First-principles data

Calculations on orthorhombic LaOSe (space group Cmce) (at 600 K) with r2SCAN yield a third- to second-order force ratio F3/F2 in percent at classical thermal displacements of 24, a % of heat-carrying phonon scattering from 4ph processes of 15 and a percentage contribution of tunneling to thermal conductivity of 20.